According to r2SCAN, Ag3SF (R3) has an elastic constant C11 of 65.5 GPa, an elastic constant C12 of 42.0 GPa, an elastic constant C13 of 42.2 GPa, an elastic constant C33 of 58.3 GPa, an elastic constant C44 of 12.2 GPa and an elastic constant C14 of 5.0 GPa.
According to r2SCAN, PdAu (Pm-3m) (remark: metallic, and in good metals electrons carry most of the heat) has a Pugh's ratio B/G of 4.97, a longitudinal acoustic velocity of 3.68 km/s, a shear sound velocity of 1.47 km/s, an average acoustic velocity of 1.66 km/s, a T_Debye of 195 K and a κL,min of 0.57 W/(m K).
According to r2SCAN+rVV10, Hf2CoCu (Fm-3m) has an E_form of -0.18 eV per atom.
At the r2SCAN level, Ni3Si in contact with CdTe(001) shows an interfacial energy of 1.23 J m-2.
At the r2SCAN+U level, RbBa2CeBr8 (P2/m) shows a magnetization of 0.023 T.
At the r2SCAN level, the (010) facet of HfZr2C3 (C2/m) (top layer HfZrC2, then Zr2C2) shows a direction-averaged surface stress (tensile positive) of 1.2 N/m.
According to r2SCAN+rVV10, Sr3SnS4 (I4/mmm) has a K0 of 56 GPa.
According to r2SCAN with HSE06 band edges, a V_Hf center in HfGeO4 (I41/a) (remark: further charges may be stable) has a no. of unpaired e⁻ (charge +3) of 1, a no. of unpaired e⁻ (charge +2) of 0.00, a no. of unpaired e⁻ (charge 0) of 0.00, a no. of unpaired e⁻ (charge -3) of 1 and a no. of unpaired e⁻ (charge -4) of 0.00.
According to r2SCAN, Bi3CmRu4O14 (R-3m) has an electron occupation of the 6s subshell per bismuth atom of 1.8, a centroid of the occupied Bi 6s PDOS (EF = 0) of -9.62 eV, an electron occupation of the 6p subshell per bismuth atom of 1.3, a centroid of the occupied Bi 6p PDOS (EF = 0) of -5.35 eV, a Cm 6d PDOS per atom integrated over occupied states of 1.1 and a Cm 6d band centre vs. EF (occupied states) of -5.28 eV.
According to r2SCAN, Ta6C5 (C2/m) has a modulus of rigidity (G) of 182 GPa, a Young's modulus of 451 GPa, a Poisson's ratio (μ) of 0.24, a calculated density of 14.5 g/cm3, a bulk modulus under hydrostatic loading of 286 GPa and an AU of 0.19.
According to r2SCAN, the 193Ir Mössbauer parameters of ZrRhIrSn (F-43m) has a δIS (Ir, rel. to Ir metal) of 0.15 mm/s.
According to r2SCAN+rVV10, Tl6PbCd9Te6F14 (I-4m2) has an E_form of -1.62 eV per atom.
At the r2SCAN+rVV10 level, SmRh(100) [Pm-3m] deposited on FePt(001) [P4/mmm] shows an ideal work of separation of 4.28 J m-2, a minimum interfacial distance of 2.37 Å and a ΔΦ (film relative to the substrate) of -0.378 eV.
At the r2SCAN level, Sc3Zr2Bi3 (P63/mcm) shows an E_form of -0.62 eV per atom.
According to r2SCAN, YNi3AuB (P6/mmm) (remark: metallic, and in good metals electrons carry most of the heat) has a Pugh's ratio B/G of 2.66, a longitudinal acoustic velocity of 5.03 km/s, a shear sound velocity of 2.52 km/s, an average acoustic velocity of 2.82 km/s, a T_Debye of 353 K and a κL,min of 0.99 W/(m K).
At the r2SCAN level, the (10-11) facet of hexagonal Fe3Ge (top layer 2 Fe, then FeGe) shows a surface energy γ of 1.91 J m-2.
According to r2SCAN+rVV10 with HSE06 band edges, a Cr2O3(0001) [R-3c]/BaMg2Sb2(0001) [P-3m1] heterostructure has a valence band offset ΔEv (positive if lower in the substrate) of -2.42 eV and a conduction band offset ΔEc (positive if lower in the substrate) of 0.95 eV.
According to r2SCAN+rVV10, Y4AlTe3 (Cmmm) has an electronic DOS at the Fermi energy of 0.43 per eV per atom.
At the r2SCAN+rVV10 and r2SCAN level, Te4O9 (R-3) shows a Fröhlich coupling constant α for electrons of 2.50, a stabilisation energy of the electron polaron of 155 meV, an effective mass of the electron polaron of 1.8 m_e and a mean LO phonon frequency ωLO of 61 meV.
At the r2SCAN level, the (110) facet of Nb9O21(PO4) (C2) (another cut of the same face) (remark: may be polar) shows a surface energy γ of 0.99 J m-2.
According to r2SCAN+rVV10, C21H14ClNO (P-1) has an electron effective mass at 18° from the a axis of 4.7 m_e, an electron effective mass along a direction 13° from [101] of 6.6 m_e and a conduction-band effective mass 4° off the ac-plane normal of 9.8 m_e.
According to LDA, Zr2PdZn3In2 (P-4m2) (on the lattice of Zr2PdCu3In2) has a D(E) averaged from about 0.2 eV below to about 0.2 eV above EF of 0.420 states/eV per atom.
At the r2SCAN+rVV10 level, SrHI (P4/nmm) shows an electron occupation of the 1s subshell per hydrogen atom of 1.7, a DOS-weighted average of E − E_VBM over occupied H 1s states of -1.53 eV, an electron occupation of the 5p subshell per iodine atom of 5.7 and a DOS-weighted average of E − E_VBM over occupied I 5p states of -1.78 eV.
At the r2SCAN level, BaAu2Zn9 (I41/amd) shows a lightness in the CIE L*a*b* color space of 85, a redness (a*) of -2, a CIELAB b* of 1 and a C* value in CIELAB color space of 2.
At the r2SCAN level, Ca4RhCu3 (Pmm2) shows an elastic constant C11 of 61.7 GPa, an elastic constant C12 of 31.0 GPa, an elastic constant C13 of 30.8 GPa, an elastic constant C22 of 74.6 GPa, an elastic constant C23 of 34.6 GPa and an elastic constant C33 of 62.2 GPa.
According to r2SCAN+D3(BJ)-ATM, Y substituting for Zr in ZrV2O7 (Pa-3) (1 in 4) has a net μ_spin per cell of 1 μB and a highest spin moment of any atom of 0.056 μB.
At the r2SCAN shifted to the HSE06 gap + spin-orbit coupling level, TeAt3 (C2/m) shows a nb(589 nm) of 4.58, a principal refractive index at 589 nm (axis nearly normal to the ab plane) of 3.19 and a principal refractive index at 589 nm (4° from a) of 3.64.
According to TASK, Cd4S3Se (Cm) has a calculated band gap Eg of 2.46 eV.
According to r2SCAN, BaZrO3 (R-3) has an in-plane (ab) electron effective mass of 0.82 m_e and a me*[001] of 0.54 m_e.
At the PET-MAD-S 1.6 (machine-learned potential) level, TiWMoSi6 (Fmm2) shows a lowest zone-center optical phonon frequency (negative if imaginary) of 149.5 cm^-1.
According to r2SCAN+rVV10, the (001) facet of perovskite CaPbO3 (8.5 Å thick layer) has a surface energy γ of 1.27 J m-2.
According to r2SCAN, SrAl4 (I4/mmm) has a width of the hyperbolic energy window of 0.28 eV, a C* of 5, a lightness L* of 82, a CIELAB a* of 1, a yellowness (b*) of -5 and a minimum plasma energy over polarizations of 2.46 eV.